Task: estimate the r²SCAN result for Ag₄Cu₂La₃ (C2/m, No. 12).
Answer: bulk modulus 64 GPa

Q: What does r²SCAN give for Ga₂In₂MgO₇ (P6₃mc, No. 186)?
A: The bulk modulus is 181 GPa.

Q: What does r²SCAN+rVV10 give for BiIn₄Te₂ (C2/m, No. 12)?
A: The bulk modulus is 34 GPa.

Task: estimate the GGA-PBEsol result for SnW₁₃V₃As (I4mm, No. 107).
Answer: bulk modulus 235 GPa

Q: What does r²SCAN give for RuTiSr₂O₆ (P4/mmm, No. 123)?
A: The bulk modulus is 192 GPa.

Task: estimate the PET-MAD-S 1.6+D3(BJ) (machine-learned potential) result for C₁₀F₄N₄S₄ (P2₁/c, No. 14).
Answer: bulk modulus 9 GPa

Task: estimate the r²SCAN result for Au₃Nb (P4/mmm, No. 123).
Answer: bulk modulus 166 GPa

Q: What does r²SCAN give for Fe₂CaAsP (I4mm, No. 107)?
A: The bulk modulus is 61 GPa.

Q: What does r²SCAN give for LuBiO4 (C2/c)?
A: The bulk modulus is 149 GPa.

Task: estimate the r²SCAN result for CaAsP₂ (P1̄, No. 2).
Answer: bulk modulus 52 GPa

Task: estimate the r²SCAN result for CuCa₂P₂ (C2/m, No. 12).
Answer: bulk modulus 69 GPa

Task: estimate the r²SCAN result for Lu3InO6 (R-3).
Answer: bulk modulus 165 GPa

Q: What does r²SCAN+rVV10 give for SnAu₂S₃ (Cmc2₁, No. 36)?
A: The bulk modulus is 23 GPa.

Task: estimate the r²SCAN+rVV10 result for Cs3P7 (P41).
Answer: bulk modulus 14 GPa

Task: estimate the r²SCAN result for Sn₁₂Pd₄Y (Im3̄, No. 204).
Answer: bulk modulus 80 GPa

Q: What does r²SCAN give for PtNi (Pmma, No. 51)?
A: The bulk modulus is 220 GPa.

Q: What does PET-OMAD-S (machine-learned potential) give for SnAg₅ (P6̄2m, No. 189)?
A: The bulk modulus is 103 GPa.

Task: estimate the r²SCAN+rVV10 result for Cu2Te (C2/m).
Answer: bulk modulus 41 GPa

Q: What does r²SCAN give for MnW₄ (I4/m, No. 87)?
A: The bulk modulus is 251 GPa.

Task: estimate the r²SCAN result for GaAg₂YS₄ (P1, No. 1).
Answer: bulk modulus 48 GPa

Task: estimate the r²SCAN+U result for orthorhombic AlFeO₃.
Answer: bulk modulus 200 GPa

Q: What does r²SCAN+U give for copper silicofluoride (CuSiF₆) (P1̄, No. 2)?
A: The bulk modulus is 43 GPa.

Task: estimate the r²SCAN result for LiCoMnO4 (Imma).
Answer: bulk modulus 161 GPa

Task: estimate the r²SCAN result for YSiO₂N (Pnma, No. 62).
Answer: bulk modulus 242 GPa

Q: What does r²SCAN give for V₂Ba₂OSe₂F₂ (I4/mmm, No. 139)?
A: The bulk modulus is 71 GPa.

Q: What does r²SCAN give for Be₄TeSe₃ (Pmn2₁, No. 31)?
A: The bulk modulus is 73 GPa.

Task: estimate the PET-OMat-S (machine-learned potential) result for SnCuYS₃ (Ama2, No. 40).
Answer: bulk modulus 37 GPa

Q: What does MACE-MPA-0 (machine-learned potential) give for Ru₂NiPt (P4mm, No. 99)?
A: The bulk modulus is 229 GPa.

Q: What does vdW-DF2 give for MgBa₂SbO₆ (Fm3̄m, No. 225)?
A: The bulk modulus is 104 GPa.

Task: estimate the r²SCAN result for ZnAs (Cm).
Answer: bulk modulus 64 GPa

Task: estimate the r²SCAN result for Hf₄GaS₈ (R3̄m, No. 166).
Answer: bulk modulus 27 GPa

Task: estimate the r²SCAN result for TlLiNaRbF₆ (P2₁, No. 4).
Answer: bulk modulus 37 GPa